First-principles data

DFT-PBEsol predicts that BiIn [R-3m, #166] has a cell volume (hexagonal axes) of 170.7 Å³ and a number of atoms in the cell of 6.

rVV10 predicts that Zr4I4BrCl3 [P1] has a volume of the unit cell of 350.5 Å³ and a number of formula units Z of 1.

DFT (LDA) gives CdEuGeSe4 [Ama2, #40] a unit cell volume of 700.0 Å³ and a number of atoms in the cell of 28.

DFT-r2SCAN predicts that AlBaBO4 [P2_1/c, #14] has a volume of the conventional unit cell (Z = 4) of 352.2 Å³.

SevenNet-0 (machine-learned potential) gives LaLi2SbO4 [Imma, #74] a unit cell volume (32 atoms) of 450.4 Å³.

rVV10 gives CaClI [C2/m] a cell volume V (12 atoms) of 408.5 Å³.

DFT (LDA) gives ordered GaSe0.5S0.5 [P-6m2, #187] a volume of the unit cell (8 atoms) of 178.1 Å³ and a volume per atom of 22.26 Å³.

DFT-r2SCAN predicts that RuNb8 [I4/mmm, #139] has a conventional cell volume (18 atoms) of 313.0 Å³.

DFT-PBEsol gives RuMgO4 [P2/c, #13] a volume of the conventional unit cell of 127.6 Å³ and a number of atoms in the cell of 12.

DFT-r2SCAN predicts that TiZnSb [P4/nmm] has a unit cell volume of 114.5 Å³ and a number of formula units Z of 2.

LAK gives ordered AlP0.75Sb0.25 [Cm, #8] a unit-cell volume (16 atoms) of 367.2 Å³.

HSE12 predicts that Sc3S2 [R-3m, #166] has a unit cell volume (hexagonal axes, Z = 3) of 290.5 Å³.

DFT-r2SCAN predicts that PbGe4S5 [I4/mmm, #139] has a unit-cell volume (Z = 2) of 441.6 Å³ and a volume per atom of 22.08 Å³.

DFT-r2SCAN gives Ag3Pt2Pd3 [Immm, #71] a unit cell volume of 252.2 Å³ and a number of atoms in the cell of 16.

DFT-r2SCAN gives CuZrSb [F-43m, #216] a unit-cell volume (12 atoms) of 241.7 Å³.

DFT-PBEsol predicts that CaMg5ZnCu [C2] has a volume of the conventional unit cell of 347.8 Å³ and a number of formula units Z of 2.

PET-OMat-S (machine-learned potential) gives Si2GeSn [R3m] a unit cell volume (hexagonal axes) of 296.8 Å³, a number of atoms in the cell of 12 and a volume per atom of 24.73 Å³.

DFT-r2SCAN predicts that Pb3BeS4 [I-42m, #121] has a unit-cell volume (Z = 2) of 460.6 Å³.

r2SCAN+rVV10 gives PtZrSe2Te2 [P3m1, #156] a volume of the unit cell (6 atoms) of 155.0 Å³.

DFT-PBEsol predicts that Sc2Co [I4/mcm] has a unit cell volume (12 atoms) of 214.2 Å³ and a volume per atom of 17.85 Å³.

DFT-PBEsol gives ordered Zr0.5Ti0.5O2 [P-4m2, #115] a unit cell volume of 62.42 Å³ and a number of atoms in the cell of 6.

r2SCAN+rVV10 gives AuAgTe4 [P2/c, #13] a unit cell volume (Z = 2) of 340.7 Å³.

r2SCAN+rVV10 gives AuCsCl2 [R-3m, #166] a unit cell volume (hexagonal axes, Z = 6) of 794.6 Å³.

DFT-r2SCAN gives CScMo [P3m1, #156] a unit cell volume of 132.4 Å³ and a number of atoms in the cell of 9.